{"formula": "KAgGeF6", "sg": "P312, No. 149", "xc": "r²SCAN shifted to the HSE06 gap", "direct absorption onset at α = 1 μm⁻¹ [eV]": 6.41, "calculated absorption edge offset above Eg [eV]": 1.46, "direct absorption onset at α = 10 μm⁻¹ [eV]": 8.43, "direct contribution to the absorption coefficient at 589 nm [per μm]": 0.00, "limiting efficiency of a 0.5-micrometre-thick solar cell based on the direct absorption spectrum [%]": 0.0}
{"formula": "C10H11NO4", "sg": "P-1", "xc": "r²SCAN+rVV10 shifted to the HSE06 gap", "direct absorption onset at α = 1 μm⁻¹ [eV]": 3.79, "calculated absorption edge offset above Eg [eV]": 0.01, "direct absorption onset at α = 10 μm⁻¹ [eV]": 3.79, "direct contribution to the absorption coefficient at 589 nm [per μm]": 0.00, "limiting efficiency of a 0.5-micrometre-thick solar cell based on the direct absorption spectrum [%]": 0.3}
{"formula": "BaCrSeO6", "sg": "C2, No. 5", "xc": "r²SCAN shifted to the HSE06 gap", "direct absorption onset at α = 1 μm⁻¹ [eV]": 2.89, "calculated absorption edge offset above Eg [eV]": 0.00, "direct absorption onset at α = 10 μm⁻¹ [eV]": 4.33, "direct contribution to the absorption coefficient at 589 nm [per μm]": 0.00, "limiting efficiency of a 0.5-micrometre-thick solar cell based on the direct absorption spectrum [%]": 4.2}
{"formula": "K3Tb2BiTe6", "sg": "C2/m, No. 12", "xc": "r²SCAN+rVV10 shifted to the HSE06 gap", "remark": "4f levels left out", "direct absorption onset at α = 1 μm⁻¹ [eV]": 2.93, "calculated absorption edge offset above Eg [eV]": 0.29, "direct absorption onset at α = 10 μm⁻¹ [eV]": 2.95, "direct contribution to the absorption coefficient at 589 nm [per μm]": 0.00, "limiting efficiency of a 0.5-micrometre-thick solar cell based on the direct absorption spectrum [%]": 4.8}
{"formula": "PbP2O7", "sg": "P2_1, No. 4", "xc": "r²SCAN shifted to the HSE06 gap", "direct absorption onset at α = 1 μm⁻¹ [eV]": 3.99, "calculated absorption edge offset above Eg [eV]": 0.34, "direct absorption onset at α = 10 μm⁻¹ [eV]": 4.35, "direct contribution to the absorption coefficient at 589 nm [per μm]": 0.00, "limiting efficiency of a 0.5-micrometre-thick solar cell based on the direct absorption spectrum [%]": 0.1}
{"formula": "C13H13BrO4S", "sg": "P-1, No. 2", "xc": "r²SCAN+rVV10 shifted to the HSE06 gap", "direct absorption onset at α = 1 μm⁻¹ [eV]": 4.49, "calculated absorption edge offset above Eg [eV]": 0.10, "direct absorption onset at α = 10 μm⁻¹ [eV]": 4.62, "direct contribution to the absorption coefficient at 589 nm [per μm]": 0.00, "limiting efficiency of a 0.5-micrometre-thick solar cell based on the direct absorption spectrum [%]": 0.0}
{"formula": "TlCaF5", "sg": "C2/c, No. 15", "xc": "r²SCAN shifted to the HSE06 gap", "direct absorption onset at α = 1 μm⁻¹ [eV]": 5.72, "calculated absorption edge offset above Eg [eV]": 0.40, "direct absorption onset at α = 10 μm⁻¹ [eV]": 6.07, "direct contribution to the absorption coefficient at 589 nm [per μm]": 0.00, "limiting efficiency of a 0.5-micrometre-thick solar cell based on the direct absorption spectrum [%]": 0.0}
{"formula": "Li4InTaO6", "sg": "C2", "xc": "r²SCAN shifted to the HSE06 gap", "direct absorption onset at α = 1 μm⁻¹ [eV]": 5.78, "calculated absorption edge offset above Eg [eV]": 0.23, "direct absorption onset at α = 10 μm⁻¹ [eV]": 5.92, "direct contribution to the absorption coefficient at 589 nm [per μm]": 0.00, "limiting efficiency of a 0.5-micrometre-thick solar cell based on the direct absorption spectrum [%]": 0.0}
{"formula": "BiTaO4", "sg": "I4_1/a, No. 88", "xc": "r²SCAN shifted to the HSE06 gap", "direct absorption onset at α = 1 μm⁻¹ [eV]": 4.80, "calculated absorption edge offset above Eg [eV]": 0.20, "direct absorption onset at α = 10 μm⁻¹ [eV]": 4.82, "direct contribution to the absorption coefficient at 589 nm [per μm]": 0.00, "limiting efficiency of a 0.5-micrometre-thick solar cell based on the direct absorption spectrum [%]": 0.0}
{"formula": "C13H14N3O4P", "sg": "C2", "xc": "r²SCAN+rVV10 shifted to the HSE06 gap", "direct absorption onset at α = 1 μm⁻¹ [eV]": 3.33, "calculated absorption edge offset above Eg [eV]": 0.00, "direct absorption onset at α = 10 μm⁻¹ [eV]": 3.48, "direct contribution to the absorption coefficient at 589 nm [per μm]": 0.00, "limiting efficiency of a 0.5-micrometre-thick solar cell based on the direct absorption spectrum [%]": 2.0}
{"formula": "Rb3TiCl6", "sg": "P-1, No. 2", "xc": "r²SCAN+U+rVV10 shifted to the HSE06 gap", "direct absorption onset at α = 1 μm⁻¹ [eV]": 4.66, "calculated absorption edge offset above Eg [eV]": 1.83, "direct absorption onset at α = 10 μm⁻¹ [eV]": 4.94, "direct contribution to the absorption coefficient at 589 nm [per μm]": 0.00, "limiting efficiency of a 0.5-micrometre-thick solar cell based on the direct absorption spectrum [%]": 0.3}
{"formula": "CsKUCl6", "sg": "P-31c, No. 163", "xc": "r²SCAN+U shifted to the HSE06 gap", "direct absorption onset at α = 1 μm⁻¹ [eV]": 4.88, "calculated absorption edge offset above Eg [eV]": 1.54, "direct absorption onset at α = 10 μm⁻¹ [eV]": 4.96, "direct contribution to the absorption coefficient at 589 nm [per μm]": 0.00, "limiting efficiency of a 0.5-micrometre-thick solar cell based on the direct absorption spectrum [%]": 0.1}